First-principles data

rev-vdW-DF2 predicts that TaSi (Fm-3m) has a unit cell volume of 135.4 Å³ and a number of formula units Z of 4.